Formula  Symmetry  Method  Daylight transmittance of a 10 nm film [%]  Hyperbolic spectral bandwidth Δ(ħω) [eV]  Mean imaginary dielectric constant ε₂ due to interband transitions at wavelengths of 800 to 2500 nm
Au1 Ba1 O2  #194  r2SCAN  70  0.17  0.38
Cu1 Ge1 Se4 Zn2  #121  r2SCAN  66  0.27  2.5
Cu1 Sn1 Sr1  #187  r2SCAN  45  0.37  11
Au1 Ge1 Sr1  #187  r2SCAN  37  0.26  9.2